ordered Sc0.5Ga0.5N in P3m1 / revTPSS / computed smallest direct gap: 2.001 eV